Calculations on ZnO/Cd0.125Zn0.875O on ZnO(10−10) with HSE06 + SOC yield a band offset CBM(Cd₀.₁₂₅Zn₀.₈₇₅O) − CBM(ZnO) of -0.275 eV, a calculated E_g(ZnO) of 2.47 eV and a calculated E_g(Cd₀.₁₂₅Zn₀.₈₇₅O) of 2.15 eV.
Calculations on Al1 Au1 Br1 I3 in No. 1 with r²SCAN+D3(BJ) (remark: doubtful: this method may have relaxed the cell to another structure than the given one) yield a m_e* of 0.37 m0.
With r²SCAN+rVV10, we obtain for C₈H₈Cl₂CuNO₂ in No. 2 an energy above hull (E_hull) of 181 meV per atom, an E_coh of 4.80 eV/atom and a ρ of 1.99 g cm⁻³.
With MS-B86bl, we obtain for a neutral S-on-Te antisite defect (site 1 of 4) in Pb5 S2 Sn1 Te4 in No. 6 (relative to the pure elements, supercell of 24 atoms) (remark: doubtful: it includes the strain energy of another functional's geometry) a formation energy E_f of 0.01 eV.
With r2SCAN, we obtain for Pt9 Sn2 Zn1 in No. 123 a density of states at the Fermi energy including spin-orbit interaction of 0.44 per eV per atom.
With r²SCAN+U+rVV10, we obtain for Sr₂CaBi₂Cu₂O₈ (Bi-2212) in No. 37 a principal component of the electric field gradient at the copper site of -3.77 ×10²¹ V/m², a (V_xx − V_yy)/V_zz at the Cu site of 0.09, an abs(C_Q) for Cu of 20.0 MHz and a maximum copper nuclear quadrupole resonance (NQR) frequency of 10.0 MHz.
Calculations on La1 Pd1 Sn4 in No. 63 with r2SCAN yield a formation energy from the elements of -0.53 eV/atom.
Calculations on Y2GeC in R-3m with HSE06 yield a formation energy from the elements of -0.59 eV/atom.